Calculated properties

When V3Mn3B (Fd-3m) is calculated with DFT (PBE), the unit cell volume is 1305 Å³, the number of atoms in the cell is 112 and the volume per atom is 11.65 Å³.
We ran DFT (r2SCAN) on cubic Ni (Fm-3m, no. 225) and found that its unit cell volume is 42.00 Å³ and its number of atoms in the cell is 4.
We ran LAK on CdCl2-type CoCl2 and found that its unit cell volume (hexagonal axes) is 194.9 Å³, its number of atoms in the cell is 9 and its volume per atom is 21.66 Å³.
We ran MACE-MPA-0 (machine-learned potential) on monoclinic PdLa2Si3 (C2, no. 5) and found that its unit cell volume (Z = 2) is 262.5 Å³.
We ran DFT (r2SCAN) on tetragonal Mg2SrH6 (P4/mmm, no. 123) and found that its unit cell volume is 114.2 Å³ and its number of formula units Z is 1.
When rhombohedral WLuMg2O6 (R3, no. 146) is calculated with vdW-DF-cx, the unit cell volume (hexagonal axes) is 343.0 Å³, the number of atoms in the cell is 30 and the volume per atom is 11.43 Å³.
When 2M-WS2 (C2/m, no. 12) is calculated with r²SCAN+rVV10, the unit cell volume is 219.8 Å³ and the number of atoms in the cell is 12.
We ran PET-MAD-S 1.6 (machine-learned potential) on rhombohedral CdPbSeTe (R3m, no. 160) and found that its unit cell volume (hexagonal axes) is 344.8 Å³, its number of atoms in the cell is 12 and its volume per atom is 28.73 Å³.
When tetragonal Hg7Te (P-4m2, no. 115) is calculated with r²SCAN+rVV10, the unit cell volume is 431.7 Å³ and the number of formula units Z is 2.
When tetragonal AgSr2 (I4/mmm, no. 139) is calculated with vdW-DF-cx, the unit cell volume (Z = 2) is 214.6 Å³ and the volume per atom is 35.77 Å³.
When NaNbO3 (Pm-3m) is calculated with DFT (r2SCAN), the unit cell volume is 61.55 Å³ and the number of atoms in the cell is 5.
We ran DFT (PBEsol) on cubic GaHgIr2 (Fm-3m, no. 225) and found that its unit cell volume is 246.0 Å³ and its number of atoms in the cell is 16.
We ran DFT (PBE) on orthorhombic Pb2Co2Fe2Lu (Pnnm, no. 58) and found that its unit cell volume is 254.9 Å³, its number of atoms in the cell is 14 and its volume per atom is 18.21 Å³.
We ran r²SCAN+SOC on Y2Sc (Cmcm) and found that its unit cell volume is 364.6 Å³, its number of atoms in the cell is 12 and its volume per atom is 30.39 Å³.
We ran DFT (PBE) on cubic AlInO3 (Pm-3m, no. 221) and found that its unit cell volume (Z = 1) is 51.18 Å³ and its volume per atom is 10.24 Å³.
When CaSnO3 (Cmcm) is calculated with DFT (PBEsol), the unit cell volume is 242.8 Å³ and the number of atoms in the cell is 20.